At the HSE level, Y3Se2SF3 (R32) shows a calculated minimum direct band gap of 2.467 eV.
At the M05 level, ThNBr (P4/nmm) (-0.5% equibiaxial strain in (001)) shows a calculated minimum direct band gap of 5.153 eV.